Simulation summary

Calculations on Li3PTeSe3 [#8] with LDA yield a unit cell volume (16 atoms) of 366.5 Å³.

Calculations on Mn5Ge2Si [#55] with PBE yield a unit-cell volume (Z = 2) of 198.6 Å³ and a volume per atom of 12.41 Å³.

Calculations on HoPO4 [I41/amd] with r²SCAN yield a unit cell volume (Z = 4) of 282.2 Å³.

Calculations on ScAlN2 [Pmmn] with PBE yield a unit cell volume of 80.39 Å³ and a number of formula units Z of 2.

Calculations on Cu2Pd2As [#15] with r²SCAN yield a unit cell volume of 277.4 Å³, a number of formula units Z of 4 and a volume per atom of 13.87 Å³.

With r²SCAN, we obtain for CuLi3F6 [#148] a unit cell volume (hexagonal axes, 60 atoms) of 598.8 Å³.

With MACE-MPA-0 (machine-learned potential), we obtain for Co2MoTiSi2 [#31] a cell volume V (Z = 2) of 151.7 Å³ and a volume per atom of 12.65 Å³.

With SevenNet-l3i5 (machine-learned potential), we obtain for Co3Na3GeO8 [#10] a unit-cell volume of 157.7 Å³ and a number of formula units Z of 1.